orthorhombic iron tin silicide Fe<sub>2</sub>SnSi (Immm)
functional: r²SCAN
unit cell volume: 100.3 Å³
number of formula units Z: 2

W2Nb (Cmmm)
functional: vdW-DF3-opt2
cell volume V (12 atoms): 196.7 Å³

trigonal MgPb<sub>5</sub>Se<sub>3</sub>Te<sub>3</sub> (P3m1)
functional: GFN1-xTB (tight binding)
volume of the conventional unit cell: 321.9 Å³
number of atoms in the cell: 12

Cu10Hg4AlGa (Cmmm)
functional: HISS
conventional cell volume: 461.6 Å³
number of atoms in the cell: 32

Nb6W5Ni (Immm)
functional: HISS
cell volume: 391.3 Å³
number of atoms in the cell: 24

tetragonal BrCl<sub>4</sub>Li<sub>5</sub> (I4/mmm)
functional: r²SCAN
cell volume V: 350.8 Å³
number of formula units Z: 2
volume per atom: 17.54 Å³

Zr4Pd3PtGe4 (Pm)
functional: MACE-MPA-0 (machine-learned potential)
cell volume: 208.3 Å³
number of formula units Z: 1
volume per atom: 17.36 Å³

Cu2O (Pn-3m)
functional: LDA
volume of the conventional unit cell: 72.33 Å³
number of atoms in the cell: 6
volume per atom: 12.06 Å³

monoclinic cobalt iron selenide CoFeSe<sub>4</sub> (P2<sub>1</sub>/c)
functional: r²SCAN
unit cell volume (Z = 2): 198.5 Å³

rutile SnO2 (P42/mnm)
functional: rigid-ion Morse (force field)
conventional cell volume: 71.80 Å³
number of formula units Z: 2
volume per atom: 11.97 Å³

Pr5Bi4Te (I4/m)
functional: r²SCAN
unit cell volume (Z = 2): 696.8 Å³

rhombohedral GeSb<sub>2</sub>Te<sub>4</sub> (GST-124) (R3m)
functional: rVV10
cell volume V (hexagonal axes, 21 atoms): 687.9 Å³